First-principles data

Al1 P1 Se1 Te3 (P1)
functional: PBEsol
volume of the unit cell: 178.0 Å³
number of atoms in the cell: 6

Al1 F4 Tl1 (C2/c)
functional: PBEsol
volume of the unit cell: 325.9 Å³
number of atoms in the cell: 24

Ga1 In1 Mo2 O8 (Imm2)
functional: PBEsol
volume of the unit cell: 270.3 Å³
number of formula units Z: 2

Br6 Cs2 Er1 Ga1 (P21/c)
functional: r²SCAN+rVV10
volume of the unit cell (Z = 2): 735.4 Å³

Cl5 Co1 Mo1 (C2/m)
functional: r²SCAN+U
volume of the unit cell: 684.9 Å³
number of atoms in the cell: 28

In4Sb3As (Amm2)
functional: MACE-MPA-0 (machine-learned potential)
volume of the unit cell: 552.5 Å³
number of atoms in the cell: 16
volume per atom: 34.53 Å³

Lu1 O6 Ru1 Sr2 (P4/mmm)
functional: r2SCAN
remark: not the ground state
volume of the unit cell: 137.6 Å³
number of atoms in the cell: 10

As1 Cr1 Na1 O5 (C2/c)
functional: r²SCAN+U
volume of the unit cell: 363.8 Å³
number of formula units Z: 4